BaAgAuBi₂ [P2₁/m] by r2SCAN+rVV10 -> energy above hull 52 meV/atom, cohesive energy 3.36 eV/atom, states at Fermi level 0.37 per eV per atom, unenhanced Sommerfeld coefficient 4.35 mJ/(mol K²), density 10.01 g/cm³, formation energy with spin-orbit coupling -0.476 eV/atom
SrRh₁₂Si₆ [R3̄m] by r2SCAN -> energy above hull 15 meV/atom, cohesive energy 5.77 eV/atom, states at Fermi level 0.50 per eV per atom, unenhanced Sommerfeld coefficient 22.2 mJ/(mol K²), density 8.57 g/cm³